Simulation summary

monoclinic CaYFe2O6 [P21/m] by r2SCAN+U => cell volume (20 atoms) 220.8 Å³
tetragonal Ti2InAl [I-4m2] by r2SCAN meta-GGA => cell volume (8 atoms) 141.8 Å³, volume per atom 17.73 Å³
orthorhombic Ba3SrZn8Al2Sn6 [Fmm2] by PET-MAD-S 1.6 (machine-learned potential) => cell volume 1941 Å³, number of formula units Z 4
OsC2O2I2 [P-1] by r2SCAN+rVV10 => cell volume 319.8 Å³, number of formula units Z 2
trigonal Ca3SnI8 [P3m1] by DFT-LDA => cell volume (12 atoms) 452.9 Å³
cubic Ba2InAsO6 [Fm-3m] by r2SCAN meta-GGA => cell volume 526.6 Å³, number of atoms in the cell 40
cubic CaC2 [Pa-3] by r2SCAN meta-GGA => cell volume 198.2 Å³, number of formula units Z 4
orthorhombic K2AuNbO4 [Amm2] by r2SCAN meta-GGA => cell volume (Z = 2) 255.8 Å³
monoclinic Y2Mn2Ga2B [C2/m] by MACE-MPA-0 (machine-learned potential) => cell volume 249.1 Å³, number of atoms in the cell 14
monoclinic Pt10InGa5 [P2/m] by DFT (PBEsol) => cell volume 241.4 Å³, number of formula units Z 1
tetragonal Ni3Sn [I4/mmm] by DFT (PBEsol) => cell volume (8 atoms) 99.53 Å³
Sr5Ti5O13 [P-1] by r2SCAN meta-GGA => cell volume 300.4 Å³, number of formula units Z 1